DFT results

formula & symmetry & system & theory & remark & result \\
\hline
triclinic C$_{22}$H$_{22}$CoN$_{8}$O$_{6}$S$_{2}$ & P$\bar{1}$ & - & r²SCAN+rVV10 & - & stiffness matrix element C$_{44}$ 10.2 GPa; stiffness matrix element C$_{55}$ 8.6 GPa; stiffness matrix element C$_{66}$ 5.3 GPa; stiffness matrix element C$_{14}$ 1.2 GPa; stiffness matrix element C$_{15}$ 7.1 GPa; stiffness matrix element C$_{16}$ -2.8 GPa \\
film of monoclinic Bi$_{2}$Se$_{3}$O$_{10}$(100) on NaCl-type HoN(100) & - & - & r²SCAN+rVV10 with HSE06 band edges & 4f levels left out & VBM of Bi$_{2}$Se$_{3}$O$_{10}$ relative to HoN -2.80 eV \\
trigonal BaHgSbH & P3m1 & - & r²SCAN+rVV10 & - & Sb quadrupolar coupling magnitude 304 MHz; Sb NQR frequency ν$_{NQR}$ (highest line) 91.1 MHz; EFG V$_{zz}$ (H) 0.25 ×10²¹ V/m²; electric field gradient asymmetry η at the hydrogen nucleus 0.00; H quadrupolar coupling magnitude 0.017 MHz; H NQR frequency ν$_{NQR}$ (highest line) 0.013 MHz \\
triclinic rubidium plutonium tin bromide (RbPuSnBr$_{6}$) & P1 & - & r²SCAN+rVV10 & - & convex hull distance ΔE$_{hull}$ 37 meV per atom; cohesive energy per atom 3.45 eV/atom; mass per unit volume 5.05 g/cm3; energy of formation including the spin-orbit interaction -1.556 eV/atom \\
La3MgN & Pm-3m & - & r²SCAN+rVV10 & - & ε′(633 nm) -6.0; imaginary part of the dielectric constant at a wavelength of 633 nm 18 \\
orthorhombic titanium technetium oxide (Ti$_{2}$TcO$_{6}$) & Pnnm & - & hybrid DFT (HSE06) & - & E$_{f}$ -2.6 eV/atom \\
monoclinic gallium aluminum nitride (GaAl$_{7}$N$_{8}$) & Cm & vacant N site, 4b lattice site, (x, y, z) = (0.15, 0.25, 0.17), growth limit where this defect forms most easily & r²SCAN with HSE06 band edges & - & E$_{form}$ at the VBM (q = +3) -1.09 eV; E$_{form}$ at the VBM (q = +2) -0.34 eV; E$_{form}$ at the VBM (q = +1) 0.51 eV; E$_{form}$ at the VBM (q = 0) 4.51 eV; E$_{form}$ at the VBM (q = -1) 9.10 eV; E$_{form}$ at the VBM (q = -2) 14.25 eV \\
Y2Nb2GeSi & P4mm & - & DFT (r2SCAN) & - & ε′(633 nm) 7.5; imaginary part of the dielectric constant at a wavelength of 633 nm 19 \\
BaCaMgTe3 & Cmcm & - & r²SCAN + spin-orbit coupling & - & S (undoped, 900 K) -360 μV K⁻¹ \\
orthorhombic MgMn$_{2}$Se$_{2}$Te & Imm2 & - & DFT (r2SCAN) & not the ground state & net spin moment 1.7 μB per atom \\
monoclinic cesium iron gold bromide (CsFe$_{2}$AuBr$_{8}$) & C2/m & - & r²SCAN+U+rVV10 & - & convex hull distance ΔE$_{hull}$ 103 meV per atom; mass per unit volume 4.34 g/cm3; energy of formation including the spin-orbit interaction -0.748 eV/atom \\
orthorhombic SrSn(010)/monoclinic AlWO$_{4}$(20$\bar{1}$) & - & - & r²SCAN+rVV10 & this method failed a lab check: work of separation & work of separation (WoS) 1.37 J m-2 \\
RuSi4P4 & P1 & O on P's site, site 1a at 0.77 0.64 0.56, in the growth that favours it most & r²SCAN with HSE06 band edges & further charges may be stable & formation energy with the Fermi level at midgap 2.65 eV \\
half-Heusler GdNiBi & - & - & hybrid DFT (HSE06) & - & ε$_{inf}$ 17.9; index of refraction 4.24; birefringence 0.000; below-gap reflectance 0.382; α$_{e}$ 13.9 Å³ per formula unit \\
rhombohedral Sc$_{3}$CF$_{3}$ & R$\bar{3}$ & nanosheet, 2-layer slab & r²SCAN+D3(BJ) & - & energy of cleavage 0.5 J m-2 \\
Ba2AgZn3 & Cm & - & DFT (r2SCAN) & - & EFG V$_{zz}$ (Ag) 5.78 ×10²¹ V/m²; electric field gradient asymmetry η at the silver nucleus 0.28 \\
Ca3AlAs3 & Pnma & holes & HSE06 + spin-orbit coupling & - & peak τ-scaled power factor σS²/τ at 300 K under the constraint abs(S) ≥ 100 μV K⁻¹ 3.8 ×10¹⁰ W/(m K² s) \\
triclinic Pd-Zn compound Pd$_{13}$Zn$_{2}$ & P$\bar{1}$ & - & DFT (r2SCAN) & - & saturation magnetisation μ_0M_s 0.13 T; spin polarization at E$_{F}$ -43 % \\
LaGd3Y4Bi4 & C2/m & - & SevenNet-0 (machine-learned potential) & - & speed of sound (shear waves, polycrystal) 1.490 km/s; Θ$_{D}$ (elastic) 159.6 K \\
monoclinic La$_{4}$C$_{2}$N$_{5}$ & C2/m & - & DFT (r2SCAN) & - & stiffness matrix element C$_{11}$ 253 GPa; stiffness matrix element C$_{12}$ 95.7 GPa; stiffness matrix element C$_{13}$ 81.6 GPa; stiffness matrix element C$_{22}$ 226 GPa; stiffness matrix element C$_{23}$ 93.6 GPa; stiffness matrix element C$_{33}$ 265 GPa \\
rhombohedral B$_{6}$P & R$\bar{3}$m & vacant P site, at the allowed chemical potentials that minimize its formation energy & r²SCAN with HSE06 band edges & - & E$_{form}$ at the VBM (q = +2) 3.29 eV; E$_{form}$ at the VBM (q = +1) 3.07 eV; E$_{form}$ at the VBM (q = 0) 4.26 eV; E$_{form}$ at the VBM (q = -1) 5.62 eV; E$_{form}$ at the VBM (q = -2) 8.21 eV; E$_{form}$ at the VBM (q = -3) 11.59 eV \\
orthorhombic barium strontium magnesium phosphide (BaSrMgP$_{2}$) & Cmc2$_{1}$ & - & r²SCAN and r²SCAN+rVV10 & signs depend on the cell's orientation & electronic contribution to the Pockels coefficient r$_{33}$ 2.05 pm/V; electronic contribution to the Pockels coefficient r$_{42}$ -0.25 pm/V; electronic contribution to the Pockels coefficient r$_{13}$ -0.30 pm/V; electronic contribution to the Pockels coefficient r$_{23}$ -0.26 pm/V; electronic contribution to the Pockels coefficient r$_{51}$ -0.30 pm/V \\
orthorhombic hafnium vanadium silicide (HfV$_{2}$Si$_{6}$) & C222 & - & PET-OMat-S (machine-learned potential) & without LO-TO splitting & highest phonon wavenumber at q = 0 (without LO–TO splitting) 415 cm^-1 \\
orthorhombic yttrium gold telluride (YAuTe$_{2}$) & Amm2 & - & HSE06 + spin-orbit coupling & - & intrinsic σ/τ along the a axis at 300 K 740 ×10¹⁸ per Ω m s; intrinsic σ/τ along the a axis at 600 K 740 ×10¹⁸ per Ω m s; intrinsic σ/τ along the a axis at 900 K 740 ×10¹⁸ per Ω m s; intrinsic σ/τ along b at 300 K 770 ×10¹⁸ per Ω m s; intrinsic σ/τ along b at 600 K 770 ×10¹⁸ per Ω m s; intrinsic σ/τ along b at 900 K 760 ×10¹⁸ per Ω m s \\
Hf3Zr2S2Se8 & Cm & sheet, 2 layers & r²SCAN+rVV10 & - & energy of cleavage 0.3 J m-2 \\
monoclinic magnesium zinc oxide (MgZn$_{7}$O$_{8}$) & Cm & Al atom occupying a Zn lattice site, Wyckoff position 2a (0.58, 0, 0.67) & r²SCAN with HSE06 band edges & further charges may be stable & (+/0) donor level above the valence band 2.77 eV; (+/0) donor level below the conduction band 0.04 eV \\
MnGe4S5 & I4 & spins alternating (001) planes & DFT (r2SCAN) & - & net spin moment 0.0 μB per atom \\
Sr2YPt4Zn3 & P-4m2 & - & DFT (r2SCAN) & - & interband imaginary permittivity ε″ at 0.5 eV 53; interband imaginary permittivity ε″ at 0.75 eV 36; interband imaginary permittivity ε″ at 1 eV 26; interband imaginary permittivity ε″ at 1.25 eV 24; interband imaginary permittivity ε″ at 1.5 eV 25; interband imaginary permittivity ε″ at 2 eV 16 \\
orthorhombic Ag$_{2}$ClF$_{2}$ & Fddd & - & DFT (r2SCAN) & - & net spin moment 0.0 μB per atom \\
monoclinic cesium strontium tin sulfide (Cs$_{2}$SrSn$_{2}$S$_{4}$) & C2/m & - & hybrid DFT (HSE06) & - & E$_{f}$ -1.2 eV/atom \\
tetragonal Cd$_{4}$STe$_{3}$ & I$\bar{4}$2m & - & DFT-PBEsol & - & average electron effective mass 0.06 m_e \\
MnB & Cmcm & (101) surface & DFT (r2SCAN) & - & surface energy 2.5 J m-2 \\